DFT results

Within r2SCAN+rVV10, Ga2ZrI6 (R-3) is found to have a vib. free energy (50 K) of 13 meV per atom, a vib. free energy (100 K) of 3 meV per atom, a vib. free energy (200 K) of -32 meV per atom, a vib. free energy (298 K) of -79 meV per atom, a vib. free energy (600 K) of -269 meV per atom and a vib. free energy (1000 K) of -581 meV per atom. TiW (Cmmm) was studied in DFT-r2SCAN, where its vib. free energy (50 K) equals 31 meV per atom, its vib. free energy (100 K) equals 28 meV per atom, its vib. free energy (200 K) equals 11 meV per atom, its vib. free energy (298 K) equals -18 meV per atom, its vib. free energy (600 K) equals -148 meV per atom and its vib. free energy (1000 K) equals -381 meV per atom. monoclinic Ba2GeSi3O10 (P21) was studied in DFT-r2SCAN, where its vib. free energy (50 K) equals 83 meV per atom, its vib. free energy (100 K) equals 81 meV per atom, its vib. free energy (200 K) equals 70 meV per atom, its vib. free energy (298 K) equals 53 meV per atom, its vib. free energy (600 K) equals -32 meV per atom and its vib. free energy (1000 K) equals -197 meV per atom. Within r2SCAN+U, rhombohedral ScIn2VO6 (R3) is found to have a vib. free energy (50 K) of 63 meV per atom, a vib. free energy (100 K) of 62 meV per atom, a vib. free energy (200 K) of 54 meV per atom, a vib. free energy (298 K) of 38 meV per atom, a vib. free energy (600 K) of -47 meV per atom and a vib. free energy (1000 K) of -217 meV per atom. Within DFT-r2SCAN, tetragonal Ca2SiB2O7 (P-421m) is found to have a vib. free energy (50 K) of 99 meV per atom, a vib. free energy (100 K) of 98 meV per atom, a vib. free energy (200 K) of 93 meV per atom, a vib. free energy (298 K) of 83 meV per atom, a vib. free energy (600 K) of 23 meV per atom and a vib. free energy (1000 K) of -108 meV per atom. Within r2SCAN+U, monoclinic CoMnSeO6 (C2/c) is found to have a vib. free energy (50 K) of 82 meV per atom, a vib. free energy (100 K) of 81 meV per atom, a vib. free energy (200 K) of 76 meV per atom, a vib. free energy (298 K) of 65 meV per atom and a vib. free energy (1000 K) of -144 meV per atom. Within r2SCAN+U, cubic MnIn2O4 (Fd-3m) is found to have a vib. free energy (50 K) of 59 meV per atom, a vib. free energy (100 K) of 57 meV per atom, a vib. free energy (200 K) of 47 meV per atom, a vib. free energy (298 K) of 30 meV per atom, a vib. free energy (600 K) of -62 meV per atom and a vib. free energy (1000 K) of -241 meV per atom. Within r2SCAN+rVV10, monoclinic BaSrVS4 (P21/m) is found to have a vib. free energy (50 K) of 33 meV per atom, a vib. free energy (100 K) of 29 meV per atom, a vib. free energy (200 K) of 8 meV per atom, a vib. free energy (298 K) of -23 meV per atom, a vib. free energy (600 K) of -160 meV per atom and a vib. free energy (1000 K) of -401 meV per atom.